Calculated properties

Crystal, Method, Remark, Result, experiment
"MgS/MgS1−xTex (x = 0.125) heterojunction, strained to MgS (001)", HSE06 with spin–orbit coupling, -, electron barrier from the first layer into the second -0.0732 eV; hole barrier from the first layer into the second -1.07 eV; computed first layer's gap 4.54 eV; computed second layer's gap 3.40 eV, -
Zn0.625Cd0.375Se/Cd0.1875Mg0.8125S0.875Se0.125 on ZnSe(001), HSE06 with spin–orbit coupling, -, electron barrier from the first layer into the second 0.536 eV; hole barrier from the first layer into the second 1.336 eV; computed first layer's gap 1.820 eV; computed second layer's gap 3.692 eV, -
"InxGa1−xSb (x = 0.375)/AlSb heterojunction, strained to In0.3125Al0.6875Sb (001)", HSE06 with spin–orbit coupling, -, electron barrier from the first layer into the second 0.679 eV; hole barrier from the first layer into the second 0.415 eV; computed first layer's gap 0.231 eV; computed second layer's gap 1.325 eV, -
"GaSb/InAs heterojunction, strained to InAs (001)", HSE06 with spin–orbit coupling, -, electron barrier from the first layer into the second -0.899 eV; hole barrier from the first layer into the second 0.589 eV; computed first layer's gap 0.610 eV; computed second layer's gap 0.300 eV, "the interface of GaSb with InAs: conduction band offset 0.92 eV (in size), valence band offset 0.51 eV (GaSb's edge is the higher, (001) face)"
"AlP/GaP1−xSbx (x = 0.4375) heterojunction, strained to AlAs0.75P0.25 (001)", HSE06 with spin–orbit coupling, -, electron barrier from the first layer into the second 0.637 eV; hole barrier from the first layer into the second -1.332 eV; computed first layer's gap 1.954 eV; computed second layer's gap 1.259 eV, -
"CaSnO3/SrSnO3 heterojunction, strained to NdScO3 (001)", a dielectric-dependent hybrid with spin–orbit coupling, this method failed a lab check: barrier for electrons, electron barrier from the first layer into the second -0.236 eV, -
"AlxGa1−xP (x = 0.75)/GaAs1−xPx (x = 0.75) heterojunction, strained to AlP (001)", HSE06 with spin–orbit coupling, -, electron barrier from the first layer into the second 0.459 eV; hole barrier from the first layer into the second -0.645 eV; computed first layer's gap 2.23 eV; computed second layer's gap 2.05 eV, -
"ZnO/Mg0.3125Cd0.125Zn0.5625O heterojunction, strained to ZnO (0001)", HSE06 with spin–orbit coupling, -, electron barrier from the first layer into the second 0.097 eV; computed first layer's gap 2.472 eV; computed second layer's gap 2.692 eV, -
"AlxGa1−xAs (x = 0.8125)/GaAs1−xPx (x = 0.625) heterojunction, strained to GaAs (001)", HSE06 with spin–orbit coupling, -, electron barrier from the first layer into the second 0.019 eV; hole barrier from the first layer into the second -0.304 eV; computed first layer's gap 1.967 eV; computed second layer's gap 1.682 eV, -
"AlAs1−xPx (x = 0.8125)/AlxGa1−xP (x = 0.625) heterojunction, strained to AlAs0.5625P0.4375 (001)", HSE06 with spin–orbit coupling, -, electron barrier from the first layer into the second 0.134 eV; hole barrier from the first layer into the second -0.154 eV; computed first layer's gap 2.005 eV; computed second layer's gap 1.985 eV, -
Si0.625Ge0.34375Sn0.03125/Si on Si(110), HSE06 with spin–orbit coupling, -, electron barrier from the first layer into the second -0.026 eV; hole barrier from the first layer into the second 0.494 eV; computed first layer's gap 0.655 eV; computed second layer's gap 1.123 eV, -
AlAs0.6875P0.3125/GaAs on GaAs(110), HSE06 with spin–orbit coupling, -, electron barrier from the first layer into the second 0.007 eV; hole barrier from the first layer into the second -0.685 eV; computed first layer's gap 1.983 eV; computed second layer's gap 1.304 eV, -
"In0.375Ga0.625As0.5625Sb0.4375/InAs heterojunction, strained to InAs (001)", HSE06 with spin–orbit coupling, -, electron barrier from the first layer into the second -0.335 eV; hole barrier from the first layer into the second 0.373 eV; computed first layer's gap 0.261 eV; computed second layer's gap 0.300 eV, -
CdS0.4375Te0.5625/GaSb on GaSb(110), HSE06 with spin–orbit coupling, this method failed a lab check: barrier for electrons, electron barrier from the first layer into the second 0.342 eV, -
"InxGa1−xAs (x = 0.625)/In0.8125Ga0.1875As0.4375P0.5625 heterojunction, strained to InP (001)", HSE06 with spin–orbit coupling, -, electron barrier from the first layer into the second 0.206 eV; hole barrier from the first layer into the second 0.246 eV; computed first layer's gap 0.536 eV; computed second layer's gap 0.988 eV, -
"InxGa1−xSb (x = 0.375)/InxAl1−xSb (x = 0.25) heterojunction, strained to In0.25Al0.75Sb (110)", HSE06 with spin–orbit coupling, -, electron barrier from the first layer into the second 0.790 eV; hole barrier from the first layer into the second 0.353 eV; computed first layer's gap 0.271 eV; computed second layer's gap 1.415 eV, -